{"compound": "rhombohedral POF₃", "space_group": "R3̄m", "method": "r²SCAN+D4", "volume of the conventional unit cell (hexagonal axes) [Å³]": 454.2, "number of formula units Z": 6}
{"compound": "tetragonal SrMgPt₂Zn", "space_group": "I4̄m2", "method": "DFT-r2SCAN", "volume of the conventional unit cell [Å³]": 204.8, "number of atoms in the cell": 10}
{"compound": "tetragonal HgSnSeTe", "space_group": "P4/mmm", "method": "r²SCAN+rVV10", "volume of the conventional unit cell (Z = 1) [Å³]": 108.8}
{"compound": "tetragonal Ba", "space_group": "I4/mmm", "method": "DFT (LDA)", "volume of the conventional unit cell [Å³]": 100.5, "number of atoms in the cell": 2}
{"compound": "monoclinic Pt₂P₂S₃", "space_group": "C2/c", "method": "DFT-r2SCAN", "volume of the conventional unit cell [Å³]": 561.7, "number of atoms in the cell": 28}
{"compound": "monoclinic K₂RaPb₄", "space_group": "C2/c", "method": "DFT-r2SCAN", "volume of the conventional unit cell [Å³]": 1102, "number of formula units Z": 4}
{"compound": "Pb2CGe", "space_group": "P-4m2", "method": "optB88-vdW", "volume of the conventional unit cell [Å³]": 105.4, "number of formula units Z": 1}
{"compound": "tetragonal MoB", "method": "r²SCAN+SOC", "volume of the conventional unit cell (16 atoms) [Å³]": 164.7}
{"compound": "tetragonal Y₅LiS₈", "space_group": "I4̄", "method": "DFT-HSE06", "volume of the conventional unit cell [Å³]": 566.0, "number of formula units Z": 2}
{"compound": "α-quartz SiO2", "space_group": "P3121", "method": "rigid-ion Morse (force field)", "volume of the conventional unit cell [Å³]": 114.1, "number of formula units Z": 3, "volume per atom [Å³]": 12.68}
{"compound": "Pd2Cu2Sn", "space_group": "C2/m", "method": "MS-B86bl", "volume of the conventional unit cell (Z = 2) [Å³]": 146.4, "volume per atom [Å³]": 14.64}
{"compound": "Ca3P", "space_group": "Pnma", "method": "r²SCAN+rVV10", "volume of the conventional unit cell (Z = 4) [Å³]": 488.2}
{"compound": "trigonal Pb₂Hg₃SnS₆", "space_group": "P3m1", "method": "DFT-HSE06", "volume of the conventional unit cell (Z = 1) [Å³]": 278.3}
{"compound": "inverse Heusler Fe2CoSi", "space_group": "F-43m", "method": "BEEF-vdW", "volume of the conventional unit cell (16 atoms) [Å³]": 176.7}
{"compound": "Sr3PbO", "space_group": "P63/mmc", "method": "DFT-r2SCAN", "volume of the conventional unit cell (Z = 2) [Å³]": 283.8}
{"compound": "CaZnCdSO6", "space_group": "R3", "method": "DFT (LDA)", "remark": "doubtful: the cells may differ in a second way, such as a distortion that only some of them made, so their differences needn't come from the stated change", "volume of the conventional unit cell (hexagonal axes, Z = 3) [Å³]": 307.9}